Calculated properties

BaO6Rb2Se2 in R-3m / r2SCAN+rVV10 / nearest-neighbour Se–O distance 1.70 Å / nearest-neighbour Ba–O distance 2.59 Å / nearest-neighbour Rb–O distance 3.11 Å
strontium metagermanate in P2_1/c / r2SCAN / nearest-neighbour Ge–O distance 1.75 Å / nearest-neighbour Sr–O distance 2.42 Å